[HSE] Zn2C3 (space group C2/m, no. 12): calculated bandgap energy = 1.41 eV
[r²SCAN] Hf2Ta13Hg3 (space group Cmm2, no. 35): calculated bandgap energy = 0.00 eV
[r²SCAN] Ca3YV4O12 (space group Pm, no. 6): calculated bandgap energy = 0.00 eV
[HSE06+D3(BJ)] sulphur trioxide (SO3) (space group P21/c, no. 14), +2% [001] uniaxial strain, lateral dimensions fixed: calculated bandgap energy = 7.53 eV
[DD-r²SCANH] CsRb2SbF6 (space group R3, no. 146): calculated bandgap energy = 8.23 eV
[HSE] Ta3W3Ti2 (space group Immm, no. 71), at 4 GPa: calculated bandgap energy = 0.00 eV
[HSE] MoNiGe2 (space group P4mm, no. 99), keeping the MoNiCu2 lattice: calculated bandgap energy = 0.00 eV
[r²SCAN+rVV10] Ba2MnPuSe5 (space group Cmc21, no. 36): calculated bandgap energy = 0.00 eV
[rVV10] D022 VNi3: calculated bandgap energy = 0.00 eV
[HSE] Cs2MnSnCl6 (space group Fm-3m, no. 225): calculated bandgap energy = 3.46 eV
[HSEsol] MgSc2HfO6 (space group P-6m2, no. 187): calculated bandgap energy = 1.65 eV
[HSEsol] AgCd26Se26At (space group Cm): calculated bandgap energy = 1.16 eV